DFT results

With r2SCAN meta-GGA, we obtain for amorphous zirconium-cobalt-titanium-copper (48 at.% Zr, 30 at.% Co, 13 at.% Ti and 9 at.% Cu) (remark: a learned potential made the glass) a ρ of 7.038 g/cm3, an average coordination number Z of 12.237, an average bond length d_avg of 2.910 Å and an energy of formation of -0.076 eV/atom. With r2SCAN meta-GGA, we obtain for Sr2Mg15Al2 (R-3m) (remark: metallic, and in good metals electrons carry most of the heat) a bulk/shear modulus ratio of 1.23, a longitudinal sound velocity of 6.01 km/s, a transverse wave speed c_T of 3.76 km/s, an average speed of sound of 4.14 km/s, a θ_Debye of 423 K and a minimum lattice thermal conductivity of 0.89 W/(m K). With r2SCAN meta-GGA, we obtain for a neutral Ag vacancy defect (4-fold site) in BaAg2GaGe (P4/nmm) (30-atom simulation cell) a mean outward displacement of first-shell atoms from the defect site of 0.050 Å and a maximum atomic displacement in the host lattice of 0.253 Å. Calculations on NpSeI (Pmmn) with r2SCAN+rVV10 yield an absolute value of the spin moment μ_S at the Np site (SOC included) of 3.60 μ_B. With r2SCAN meta-GGA, we obtain for Co5RhGa6 (Cmmm) a V_zz at the Rh nucleus of -1.53 ×10²¹ V/m² and an electric field gradient asymmetry η at the rhodium nucleus of 0.16. With r2SCAN+rVV10, we obtain for C16H12N4O4Zn (C2/c) a K of 18.6 GPa. Calculations on a-HfO2 covered by Tc3Sb with r2SCAN with HSE06 band edges (remark: a learned potential made the glass; doubtful) yield a p-type SBH of 3.467 eV. Calculations on BaSiF6 (10-10) with a Sr3SiO (010) overlayer with r2SCAN+rVV10 with HSE06 band edges yield a VBO (film relative to the substrate) of 7.93 eV and a CBO (film relative to the substrate) of -1.71 eV. With r2SCAN meta-GGA, we obtain for LaAg3Al (I4mm) a V_zz at the La nucleus of 3.53 ×10²¹ V/m², an electric field gradient asymmetry η at the lanthanum nucleus of 0.00, an abs(C_Q) for La of 17.6 MHz, a position of the highest-frequency peak in the lanthanum NQR spectrum of 3.77 MHz, a V_zz at the Al nucleus of -0.26 ×10²¹ V/m² and an electric field gradient asymmetry η at the aluminum nucleus of 0.00. Calculations on BeCdSn2As4 (I-42m) with r2SCAN+rVV10 and r2SCAN (remark: signs depend on the cell's orientation) yield a piezoelectric strain coefficient d14 of -0.3 pC/N and a piezoelectric strain coefficient d36 of 1.9 pC/N. Calculations on rock salt MgTe with r2SCAN meta-GGA yield a mass density of 4.79 g/cm3, an energy relative to competing phases of 72 meV atom⁻¹ and a cohesive energy of 2.98 eV/atom. As measured, MgTe (phase not stated) has a cohesive energy of 132 kcal/mol, or 2.86 eV per atom (four-coordinate structure). As measured, MgTe (wurtzite, P63mc) has a density of 3.86 g/cm³ (calculated density). With r2SCAN meta-GGA, we obtain for Ti9Sn2Si2C6 (P-3m1) a formation energy from the elements of -0.84 eV/atom. With r2SCAN meta-GGA, we obtain for Ti2IrAl3 (P63/mmc) a spontaneous magnetization of 0.29 T and a Fermi-level spin polarization of 30 %. Calculations on TaO2 (100)/Ag3PS4 (010) with r2SCAN+rVV10 yield a minimum atom–atom distance between film and substrate of 2.38 Å and an interface dipole (ID) of -0.35 eV. Calculations on InGaSb4 (C2/m) with r2SCAN+rVV10 yield a formation energy from the elements of -0.10 eV/atom. Calculations on substitutional F on the O site in Sc6MoO12 (R-3) (18f position, fractional coordinates 0.03, 0.18, 0.88, synthesis conditions most favouring the defect) with r2SCAN with HSE06 band edges (remark: further charges may be stable) yield a defect formation energy of the +1 charge state for E_F at the valence band edge of -2.76 eV.